Computed values

## Ga₃AlSe₆ (space group Cm)
hybrid DFT (HSE06) results
hole effective mass (harmonic mean over directions): 0.510 m_0
excess enthalpy over a mechanical mixture of I41md Ga₂Se₃ and I41md Al₂Se₃: 0.792 meV per atom

## PdCaO₃ (space group C2/m)
r2SCAN+D3(BJ)-ATM results
remark: doubtful
hole effective mass (harmonic mean over directions): 2.394 m_0

## CsRbLi4AsP (space group Pmm2)
PBEsol+D3(BJ) results
remark: doubtful
hole effective mass (harmonic mean over directions): 0.467 m_0

## BiSn₂LaO₆ (space group R3̄)
optB88-vdW results
hole effective mass (harmonic mean over directions): 1.452 m_0

## ReBa₂KO₆ (space group Fm3̄m)
DFT-PBEsol results
remark: doubtful
hole effective mass (harmonic mean over directions): 2.465 m_0

## Ga₄InP₅ (space group Imm2)
DFT (r2SCAN) results
hole effective mass (harmonic mean over directions): 0.256 m_0

## SrSbBiO₆ (space group P312)
DFT-PBEsol results
hole effective mass (harmonic mean over directions): 3.714 m_0
modulus of rigidity (Hill average): 41.49 GPa
Young's modulus E in the Hill approximation: 107.6 GPa
elastic constant C11: 196.2 GPa
elastic constant C12: 98.66 GPa

## AgNaC₂ (space group P4/mmm)
optB86b-vdW results
hole effective mass (harmonic mean over directions): 0.893 m_0
modulus of rigidity (Hill average): 20.06 GPa
Young's modulus E in the Hill approximation: 51.90 GPa
elastic constant C11: 44.10 GPa
elastic constant C12: 14.38 GPa

## GaAl₂As₃ (space group R3)
optB88-vdW results
hole effective mass (harmonic mean over directions): 0.181 m_0

## C18H8N4O2 (space group C2/m), at 4 GPa
HSE06+D3 results
remark: doubtful
hole effective mass (harmonic mean over directions): 1.573 m_0

## Sn₃MgO₄ (space group P4mm)
rev-vdW-DF2 results
hole effective mass (harmonic mean over directions): 0.939 m_0

## Bi₂STeI₂ (space group P3m1)
DFT (LDA) results
hole effective mass (harmonic mean over directions): 0.832 m_0
modulus of rigidity (Hill average): 13.00 GPa
Young's modulus E in the Hill approximation: 33.35 GPa
elastic constant C11: 54.56 GPa
elastic constant C12: 22.39 GPa

## CaTa2Sb2O11 (space group Cm)
DFT-PBEsol results
remark: doubtful
hole effective mass (harmonic mean over directions): 3.407 m_0

## BaTa2O6 (space group P-31m)
mBJ results
hole effective mass (harmonic mean over directions): 1.341 m_0

## AlGa₅N₃Sb₃ (space group Cm)
TASK results
hole effective mass (harmonic mean over directions): 0.377 m_0

## C2H6Hg (space group P21/c), +2.25% shear strain between [001] and [010]
vdW-DF2 results
remark: doubtful
hole effective mass (harmonic mean over directions): 2.105 m_0

## Cd₂SSe (space group P3m1), sheared by +1.12% between the [112̄0] and [11̄00] axes
DFT (LDA) results
hole effective mass (harmonic mean over directions): 0.215 m_0

## Rb2LiAsF6 (space group Fm-3m), -2.4% uniaxial strain along [001]
hybrid DFT (HSE06) results
remark: doubtful
hole effective mass (harmonic mean over directions): 2.351 m_0

## Sn₃Ge₂SiN₈ (space group R3m), under uniaxial strain of +1% in the [11̄00] direction
DFT-PBEsol results
hole effective mass (harmonic mean over directions): 0.648 m_0
ΔE vs. the undeformed cell: 1.079 meV per atom
uniaxial stress σ (positive in tension): 3.512 GPa

## AlGaSe₂ (space group P6̄m2)
DFT (LDA) results
hole effective mass (harmonic mean over directions): 0.287 m_0
modulus of rigidity (Hill average): 19.23 GPa
Young's modulus E in the Hill approximation: 47.94 GPa
elastic constant C11: 99.64 GPa
elastic constant C12: 27.83 GPa

## Bi₂Ca₂Ba (space group P3̄m1)
hybrid DFT (HSE06) results
hole effective mass (harmonic mean over directions): 0.335 m_0

## B1 MgS
SCAN results
hole effective mass (harmonic mean over directions): 0.529 m_0

## TlAg₂NaCl₆ (space group R3)
DFT (LDA) results
remark: doubtful
hole effective mass (harmonic mean over directions): 1.532 m_0

## CuS₂C₂O₆F₆ (space group P1̄)
HISS results
remark: doubtful
hole effective mass (harmonic mean over directions): 2.618 m_0

## LiN₃ (space group C2/m)
r2SCAN+D3(BJ) results
hole effective mass (harmonic mean over directions): 1.871 m_0

## Al₂LuLaO₆ (space group P4/mmm), pressure: 3 GPa
TPSS results
hole effective mass (harmonic mean over directions): 0.857 m_0

## YGe₂TaO₈ (space group I4̄m2)
DFT-PBEsol results
hole effective mass (harmonic mean over directions): 2.587 m_0
modulus of rigidity (Hill average): 83.81 GPa
Young's modulus E in the Hill approximation: 220.5 GPa
elastic constant C11: 354.2 GPa
elastic constant C12: 68.67 GPa

## Ga₂S₅ (space group C2/m)
DFT (LDA) results
hole effective mass (harmonic mean over directions): 0.880 m_0

## Sc₄S₃Te₃ (space group Cm)
rev-vdW-DF2 results
remark: doubtful: the gap is so narrow that the bands may be inverted
hole effective mass (harmonic mean over directions): 0.380 m_0

## K2Li2HfSe4 (space group C2/m)
rev-vdW-DF2 results
remark: doubtful
hole effective mass (harmonic mean over directions): 0.542 m_0

## C4H6O2 (space group P21/c), at 6 GPa
rVV10 results
hole effective mass (harmonic mean over directions): 2.927 m_0

## Sr₈BaAs₆ (space group R3̄)
DFT (LDA) results
hole effective mass (harmonic mean over directions): 0.250 m_0